Computed values

Formula & Space group & Method & Distance to the convex hull [meV per atom] & Cohesion energy [eV atom⁻¹] & N(E$_F$) [per eV per atom] & Sommerfeld parameter γ from the bare DOS at E$_F$ [mJ/(mol K²)] & ρ [g/cc] & Formation energy with SOC [eV atom⁻¹] \\
\hline
AlZn$_2$Au$_2$MgSc$_2$ & P$\bar{4}$m2 & DFT-r2SCAN & 41 & 3.47 & 0.26 & 4.96 & 8.00 & -0.599 \\